Computed values

crystal & symmetry & functional & result \\
\hline
CaAuBi & No. 216 & r²SCAN+rVV10 & cell volume (Z = 4) 323.8 Å³ \\
Rb2AgHg & P21/m & r2SCAN & cell volume V 334.1 Å³; number of atoms in the cell 8 \\
Sn$_3$Si$_5$ & No. 35 & PET-OMat-S (machine-learned potential) & conventional cell volume 410.7 Å³; number of formula units Z 2; volume per atom 25.67 Å³ \\
BaGa$_5$Si$_3$ & No. 12 & r2SCAN & cell volume V (Z = 16) 3132 Å³ \\
ZnGeO$_2$ & No. 36 & PBEsol & volume of the conventional unit cell 189.4 Å³; number of atoms in the cell 16 \\
SnHg4SeTe4 & Imm2 & optB88-vdW & cell volume V (20 atoms) 719.4 Å³ \\
CaFCl & No. 129 & LDA & unit cell volume 95.18 Å³; number of formula units Z 2 \\
ordered MoS0.5Se0.5Te & Cm & rVV10 & cell volume V (24 atoms) 555.9 Å³ \\